DFT results

crystal; symmetry; method; result
cubic MnPd6Cu; No. 225; r2SCAN; "volume of the conventional unit cell (Z = 4) 465.3 Å³; volume per atom 14.54 Å³"
rhombohedral Na2TlUCl6; No. 146; r2SCAN+U; "cell volume (hexagonal axes) 886.2 Å³; number of formula units Z 3"
orthorhombic CsMg3CdSb3; No. 25; PBEsol; cell volume (Z = 1) 249.7 Å³
tetragonal Hf2Ta2CN3; No. 99; vdW-DF3-opt2; "volume of the conventional unit cell 89.79 Å³; number of formula units Z 1"
rhombohedral RbLaIn2Cl6; No. 146; r2SCAN; cell volume V (hexagonal axes, Z = 3) 1080 Å³
CoSb6Te2; P-62m; PBE; unit-cell volume (9 atoms) 246.1 Å³
cubic MgTe (magnesium telluride); No. 225; PBEsol; unit cell volume (Z = 4) 206.0 Å³
rhombohedral Cu2Cr3SbS8; No. 166; r2SCAN; unit-cell volume (hexagonal axes, Z = 3) 755.2 Å³
rhombohedral LiScZrAl3; No. 166; r2SCAN; "cell volume V (hexagonal axes) 643.0 Å³; number of formula units Z 6"
Ni2CuBe; Fm-3m; r2SCAN; unit cell volume (Z = 4) 159.2 Å³
tetragonal LaYSn2; No. 123; PBEsol; unit-cell volume (4 atoms) 110.0 Å³
monoclinic Cu2HgSnSe3S; No. 8; r2SCAN+rVV10; "unit cell volume 374.9 Å³; number of atoms in the cell 16; volume per atom 23.43 Å³"
Sc3InGa2N6; Amm2; PET-MAD-S 1.6 (machine-learned potential); "unit cell volume 263.4 Å³; number of formula units Z 2; volume per atom 10.97 Å³"
tetragonal TmV4Co4Ni4; No. 139; PBE; unit cell volume (26 atoms) 329.7 Å³
monoclinic CuNbTe2; No. 11; r2SCAN; "volume of the conventional unit cell 181.4 Å³; number of formula units Z 2"
trigonal BeSiN2 (beryllium silicon nitride); No. 156; r2SCAN; conventional cell volume (Z = 1) 33.69 Å³